Calculated properties

With r2SCAN, we obtain for Al1 In1 Nb6 (Pm-3) an elastic constant (C11) of 268 GPa, an elastic constant (C12) of 110 GPa and an elastic constant (C44) of 21.5 GPa.
Calculations on HgZnO2 (R-3m) with HSE06 yield a lattice thermal conductivity along a at 300 K by the Boltzmann equation in HSE06 of 5.08 W/(m K), a lattice thermal conductivity along b at 300 K by the Boltzmann equation in HSE06 of 5.08 W/(m K), a lattice thermal conductivity along c at 300 K by the Boltzmann equation in HSE06 of 10.72 W/(m K), a free path beyond which half of the heat is carried at 300 K by the Boltzmann equation in HSE06 of 23.1 nm, a mean lattice thermal conductivity with one isotope of each element at 300 K by the Boltzmann equation in HSE06 of 7.01 W/(m K) and a share of the heat-carrying phonons' scattering that is by four-phonon collisions at 300 K by the Boltzmann equation in HSE06 of 9.3 %.
Calculations on TlHg3As2Cl3 (Pbcm) with r²SCAN+rVV10 yield a distance to the next valence band of 0.23 eV.
With r2SCAN, we obtain for Co1 Mo3 Rh2 (P-6m2) an energy of formation of 0.1 eV per atom.